{"compound": "trigonal HfTa2Te6 (hafnium tantalum telluride)", "space_group": "P-31m", "method": "r2SCAN+D4", "interlayer sliding barrier [meV Å⁻²]": 2.22, "sliding barrier ΔE_slide (larger value if there are two inequivalent gaps) [meV Å⁻²]": 2.22}
{"compound": "rhombohedral Te4O9", "space_group": "R-3", "method": "r2SCAN+rVV10", "interlayer sliding barrier [meV Å⁻²]": 18.37, "sliding barrier ΔE_slide (larger value if there are two inequivalent gaps) [meV Å⁻²]": 18.37}